At the DFT-r2SCAN level, CaY2F8 [Fmm2] shows a cell volume of 640.2 Å³, a number of formula units Z of 4 and a volume per atom of 14.55 Å³.

According to DFT-HSE06, CuGe2P3 [Imm2] has a volume of the conventional unit cell (12 atoms) of 230.9 Å³.

At the DFT-PBE level, NiWN2 [P-6m2] shows a volume of the unit cell of 44.92 Å³, a number of atoms in the cell of 4 and a volume per atom of 11.23 Å³.

At the AM05 level, MgHgS2 [I4_1/amd] shows a conventional cell volume of 309.6 Å³ and a number of formula units Z of 4.

At the PET-OMAD-S (machine-learned potential) level, RuNb2N3 [P-62m] shows a unit-cell volume of 122.8 Å³ and a number of atoms in the cell of 12.

At the DFT-r2SCAN level, Cs2AgCuF6 [P4_2/mnm] shows a unit cell volume (20 atoms) of 332.0 Å³.

According to DFT-r2SCAN, Mg2Al4ZrSiN8 [P1] has a conventional cell volume (Z = 1) of 181.0 Å³.

At the DFT-r2SCAN level, Zr6O3N [R-3] shows a conventional cell volume (hexagonal axes, 60 atoms) of 865.0 Å³.